Computed values

Compound  Symmetry  System  Method  Remark  Result
CsMgP  P4/nmm  -  r2SCAN+rVV10  -  E_above_hull 0.0 meV atom⁻¹; cohesion energy 2.86 eV per atom; mass per unit volume 3.67 g cm⁻³
amorphous Fe78P13Nb9  -  -  DFT-r2SCAN  a learned potential made the glass; some cells are partly ordered  dens. 7.44 g cm⁻³
glassy Sn₀.₆₁Zn₀.₂Hf₀.₁₉O₁.₈  -  -  r2SCAN+rVV10  a learned potential made the glass  mean Z*_Hf 4.89 e; mean Z*_O -2.16 e; mean Z*_Sn 4.10 e; mean Z*_Zn 2.27 e
In₄Co₄BiSb₃  P-43m  +1% strain applied along the [110] axis  DFT-PBEsol  -  lowest optical phonon frequency at Γ (imaginary shown as negative) 58.37 cm⁻¹